[PBEsol] ZrSnS3Se (Imm2), neutral Sn vacancy, 24-atom cell: calculated E_gap (HOMO-LUMO) = 0.078 eV
[LAK] Sr6SiSn2 (P31m) (remark: doubtful: the k-points may have missed a band edge, or a crossing of bands): calculated E_gap (HOMO-LUMO) = 0.017 eV
[r2SCAN] In5GaPSb5 (Cm), Cd substituting for In (site 1 of 5), 1 in 15: calculated E_gap (HOMO-LUMO) = 0.000 eV
[LDA] AgZnGaSe3 (Cm): calculated E_gap (HOMO-LUMO) = 0.000 eV
[PBEsol0] Mg4Zn4S7Se (P3m1), Bi incorporated on the Zn sublattice (site 4 of 4), 1 of 12 replaced: calculated E_gap (HOMO-LUMO) = 1.873 eV, total spin moment per cell = 1 μB, highest spin magnetic moment among all atomic sites = 0.362 μB
[r2SCAN] PrZnSbO (P4/nmm) (remark: doubtful: the cell isn't fully relaxed): calculated E_gap (HOMO-LUMO) = 0.000 eV
[r2SCAN] Hg4STe3 (R3m), Cd incorporated on the Hg sublattice (site 4 of 4), 1 of 16 replaced: calculated E_gap (HOMO-LUMO) = 0.000 eV
[r2SCAN] K3ScCl6 (R-3), Ti incorporated on the Sc sublattice, 1 of 4 replaced: calculated E_gap (HOMO-LUMO) = 0.827 eV
[r2SCAN] antiperovskite Sr3SnO, Ag incorporated on the Sr sublattice, 1 of 24 replaced: calculated E_gap (HOMO-LUMO) = 0.000 eV
[DD-r²SCANH] RbKTeF6 (P3), neutral Cu interstitial, calculated in a cell of 27 atoms: calculated E_gap (HOMO-LUMO) = 6.145 eV, total spin moment per cell = 1 μB, highest spin magnetic moment among all atomic sites = 0.745 μB
[HSE06] Ga5Al2As7 (Imm2), neutral Al vacancy, 28-atom cell: calculated E_gap (HOMO-LUMO) = 0.000 eV
[HSE06] C40 CrSi2 (P6222), Re substituting for Si, 1 in 18 (remark: doubtful: the cell isn't fully relaxed): calculated E_gap (HOMO-LUMO) = 0.000 eV
[HSE06] BaAgBi (P63/mmc), As substituting for Bi, 1 in 8: calculated E_gap (HOMO-LUMO) = 0.000 eV
[HSE06] M-gadolinium tantalate, Ru incorporated on the Ta sublattice, 1 of 4 replaced: calculated E_gap (HOMO-LUMO) = 2.377 eV, total spin moment per cell = 31 μB, highest spin magnetic moment among all atomic sites = 6.951 μB
[optPBE-vdW] InGa3As2Sb2 (C2): calculated E_gap (HOMO-LUMO) = 0.048 eV
[WC] HfTi2Te6, 2D sheet: calculated E_gap (HOMO-LUMO) = 0.000 eV